Computed values

Compound & Symmetry & System & Functional & Remark & Result \\
\hline
Ga4TiO8 & C2/m & - & hybrid DFT (HSE06) & - & HSE06 BTE lattice thermal conductivity κL in the best-conducting direction at 300 K 16.79 W m⁻¹ K⁻¹; κL enhancement of the isotopically pure crystal over natural abundance at 300 K in HSE06 0.71 % \\
Al2Zr2GeO6(BO3)2 & C2 & temperature: 300 & hybrid DFT (HSE06) & - & HSE06 BTE lattice thermal conductivity κL in the best-conducting direction at 300 K 9.75 W m⁻¹ K⁻¹; isotopically pure mean κL at 300 K (HSE06, BTE) 9.09 W m⁻¹ K⁻¹; relative weight of the four-phonon channel in the scattering of phonons that carry heat, from HSE06-based Boltzmann transport at 300 K 2.2 %; κ-weighted median phonon MFP (HSE06, BTE, 300 K) 52.6 nm; aa component of the lattice thermal conductivity tensor at 300 K (phonon Boltzmann equation, DFT-HSE06) 8.98 W m⁻¹ K⁻¹; HSE06-BTE κl ∥ b at 300 K 8.93 W m⁻¹ K⁻¹ \\
AgZnMn4Se8 & F-43m & temperature: 300 & hybrid DFT (HSE06) & without scattering by electrons or spins, k-mesh untested; metallic, and in good metals electrons carry most of the heat; the lattice part leaves out scattering by electrons, so may be too high & HSE06 BTE lattice thermal conductivity κL in the best-conducting direction at 300 K 1.73 W m⁻¹ K⁻¹; isotopically pure mean κL at 300 K (HSE06, BTE) 1.74 W m⁻¹ K⁻¹; aa component of the lattice thermal conductivity tensor at 300 K (phonon Boltzmann equation, DFT-HSE06) 1.73 W m⁻¹ K⁻¹; HSE06-BTE κl ∥ b at 300 K 1.73 W m⁻¹ K⁻¹; c-axis κl at T = 300 K obtained by solving the BTE at the HSE06 level 1.73 W m⁻¹ K⁻¹ \\
K2PdC2 & P-3m1 & temperature: 300 & hybrid DFT (HSE06) & - & HSE06 BTE lattice thermal conductivity κL in the best-conducting direction at 300 K 13.29 W m⁻¹ K⁻¹; isotopically pure mean κL at 300 K (HSE06, BTE) 5.72 W m⁻¹ K⁻¹; relative weight of the four-phonon channel in the scattering of phonons that carry heat, from HSE06-based Boltzmann transport at 300 K 19.0 %; κ-weighted median phonon MFP (HSE06, BTE, 300 K) 16.6 nm; aa component of the lattice thermal conductivity tensor at 300 K (phonon Boltzmann equation, DFT-HSE06) 1.80 W m⁻¹ K⁻¹; HSE06-BTE κl ∥ b at 300 K 1.80 W m⁻¹ K⁻¹ \\
Li6C3Cl2 & P21/c & temperature: 300 & hybrid DFT (HSE06) & - & HSE06 BTE lattice thermal conductivity κL in the best-conducting direction at 300 K 2.32 W m⁻¹ K⁻¹; isotopically pure mean κL at 300 K (HSE06, BTE) 2.14 W m⁻¹ K⁻¹; relative weight of the four-phonon channel in the scattering of phonons that carry heat, from HSE06-based Boltzmann transport at 300 K 15.1 %; κ-weighted median phonon MFP (HSE06, BTE, 300 K) 13.4 nm; aa component of the lattice thermal conductivity tensor at 300 K (phonon Boltzmann equation, DFT-HSE06) 2.09 W m⁻¹ K⁻¹; HSE06-BTE κl ∥ b at 300 K 2.32 W m⁻¹ K⁻¹ \\
ordered CuGaTe1.5Se0.5 & C2 & temperature: 300 & hybrid DFT (HSE06) & - & HSE06 BTE lattice thermal conductivity κL in the best-conducting direction at 300 K 8.05 W m⁻¹ K⁻¹; isotopically pure mean κL at 300 K (HSE06, BTE) 7.60 W m⁻¹ K⁻¹; relative weight of the four-phonon channel in the scattering of phonons that carry heat, from HSE06-based Boltzmann transport at 300 K 13.5 %; κ-weighted median phonon MFP (HSE06, BTE, 300 K) 126.7 nm; aa component of the lattice thermal conductivity tensor at 300 K (phonon Boltzmann equation, DFT-HSE06) 7.96 W m⁻¹ K⁻¹; HSE06-BTE κl ∥ b at 300 K 7.11 W m⁻¹ K⁻¹ \\
Cs2ZnSnTe4 & I-42m & - & hybrid DFT (HSE06) & - & HSE06 BTE lattice thermal conductivity κL in the best-conducting direction at 300 K 1.50 W m⁻¹ K⁻¹ \\